DFT results

* rhombohedral Zn₂GaV₃O₈ (space group R-3), 300 K: r2SCAN+U median free path (heat carriers) 180 nm, median speed (heat carriers) 3.7 km/s, median lifetime (heat carriers) 40 ps
* monoclinic La₂MoSiO₈ (space group P2₁/c), 600 K: r²SCAN median free path (heat carriers) 3.8 nm, median speed (heat carriers) 2.4 km/s, median lifetime (heat carriers) 1.5 ps
* InSe3 (space group P1), at 300 K: r2SCAN+rVV10 median free path (heat carriers) 22 nm, median speed (heat carriers) 1.4 km/s, median lifetime (heat carriers) 13 ps
* tetragonal CeTeCl (space group P4/nmm), 300 K: r2SCAN+rVV10 median free path (heat carriers) 11 nm, median speed (heat carriers) 2.2 km/s, median lifetime (heat carriers) 6.6 ps
* Ge(TeO3)2 (space group P21/c), at 300 K: r²SCAN median free path (heat carriers) 60 nm, median speed (heat carriers) 2.3 km/s, median lifetime (heat carriers) 22 ps
* rhombohedral Mg₂Sc₃CrS₈ (space group R-3m), 300 K: r²SCAN median free path (heat carriers) 130 nm, median speed (heat carriers) 3.3 km/s, median lifetime (heat carriers) 32 ps
* Sr2Bi2O5 (space group Pnma), at 600 K: r²SCAN median free path (heat carriers) 20 nm, median speed (heat carriers) 1.8 km/s, median lifetime (heat carriers) 10 ps
* monoclinic AgGe₂As₃ (space group Cc), 600 K: r²SCAN median free path (heat carriers) 49 nm, median speed (heat carriers) 2.1 km/s, median lifetime (heat carriers) 21 ps
* YWN3 (space group Ama2), at 300 K: r²SCAN median free path (heat carriers) 40 nm, median speed (heat carriers) 3.0 km/s, median lifetime (heat carriers) 12 ps
* Mg2ZnAs2 (space group P3m1), at 300 K: r²SCAN median free path (heat carriers) 8.6 nm, median speed (heat carriers) 2.4 km/s, median lifetime (heat carriers) 3.9 ps
* rhombohedral CaNi₂TeO₆ (space group R3), 600 K: r2SCAN+U median free path (heat carriers) 26 nm, median speed (heat carriers) 3.4 km/s, median lifetime (heat carriers) 5.4 ps
* tetragonal Sr₄CaTe₅ (space group I4/mmm), 600 K: r2SCAN+rVV10 median free path (heat carriers) 13 nm, median speed (heat carriers) 1.8 km/s, median lifetime (heat carriers) 6.7 ps